Computed values

IrSb in P63/mmc by PBEsol → mass density 13.51 g/cc, energy relative to the most stable decomposition products 110 meV per atom, electronic DOS g(EF) 0.49 per eV per atom
AlFeY2C in P4/mmm by r2SCAN + SOC → iron orbital moment m_orb for S ∥ c 0.054 μ_B
InI2 (indium diiodide) in Pnna by r2SCAN+rVV10 → C11 26.6 GPa, C12 8.8 GPa, C13 9.6 GPa, C22 21.6 GPa, C23 9.2 GPa, C33 22.1 GPa
PbLiRbI4 in P21/m by r2SCAN+rVV10 → electric field gradient Vzz at Rb -2.40 ×10²¹ V/m², Rb quadrupolar asymmetry parameter ηQ 0.31, magnitude of the Rb quadrupole coupling constant 7.76 MHz, max. NQR freq. (Rb) 3.94 MHz, electric field gradient Vzz at Li -0.014 ×10²¹ V/m², Li quadrupolar asymmetry parameter ηQ 0.78
RuFeRbCl6 in C2 by r2SCAN+U+rVV10 → electron eff. mass (13° off the (100) normal) 8.2 m0, conduction-band effective mass along b 8.8 m0, electron m* at 13° relative to the c axis 43 m0
body-centered cubic Li (100)/cubic RuGe (100) junction by r2SCAN+rVV10 → smallest cross-interface atomic separation 2.46 Å, interfacial dipole energy -1.62 eV
Ta6B4C5 in C2/m by PBEsol → volume per atom 10.0 Å3/atom
Cd5STe4 in Imm2 by r2SCAN → volume per atom 33.0 Å3/atom